Sc2S3 (Fddd) by r²SCAN => lattice thermal conductivity along the a axis at room temperature from the Boltzmann transport equation with r2SCAN 5.33 W/mK, phonon thermal conductivity along b at room temperature from r²SCAN Boltzmann transport calculations 5.17 W/mK, lattice thermal conductivity along the c axis at room temperature (BTE, r2SCAN) 4.96 W/mK, phonon mean-free-path at a normalised accumulated thermal conductivity of 0.5 at room temperature (Peierls–Boltzmann equation, r²SCAN) 56.8 nm, Tr(κL)/3 of the isotopically pure material at room temperature (BTE, r2SCAN functional) 5.17 W/mK, four-phonon scattering fraction for heat-carrying modes at room temperature from the Boltzmann transport equation with r2SCAN 3.7 %